Simulation summary

| crystal | space group | system | method | result |
|---|---|---|---|---|
| Li2MnH5 | Cmcm | - | DFT-PBE | theoretical density 2.22 g cm⁻³; decomposition energy ΔE_d (compound minus competing phases) 8 meV per atom; cohesive energy (E_coh) 2.52 eV/atom; density of states at the Fermi level 0.14 per eV per atom |
| NaMnSe2 | C2/m | - | DFT-r2SCAN | highest magnetic moment on any atom 3.81 μB; magnetisation μ_0M 0.00 T; E(lowest non-FM order) − E(FM) -17 meV per magnetic atom |
| In2AlP3 | I-4m2 | - | DFT (LDA) | calculated direct band gap 1.306 eV |
| KMgSb | P4/nmm | - | DFT-PBEsol | K_0 24 GPa |
| SrAgP | P63/mmc | - | DFT-HSE06 | calculated E_g^dir 0.96 eV |
| bcc Ba | - | +2.4% uniaxial strain along [111] | DFT-PBEsol | in-plane ρ_0 × λ (⊥ c) 24.24 10⁻¹⁶ Ω m²; ρ_0 × λ (∥ c) 22.81 10⁻¹⁶ Ω m²; energy difference ΔE with respect to the unstrained lattice 2.479 meV per atom; uniaxial normal stress (compression negative) 0.551 GPa |
| La2O2Te | I4/mmm | - | G0W0 with spin-orbit coupling | calculated energy gap 3.2 eV |
| c-BAs | - | -2.25% uniaxial strain along [110], other dimensions held | PET-MAD-S 1.6 (machine-learned potential) | energy difference ΔE with respect to the unstrained lattice 6.909 meV per atom; uniaxial normal stress (compression negative) -7.326 GPa |